Calculated properties

Q: What does r2SCAN with HSE06 band edges give for an oxygen interstitial in orthorhombic perovskite PrInO₃ (in the growth that favours it most)?
A: The formation energy with Fermi level in mid gap is 2.70 eV.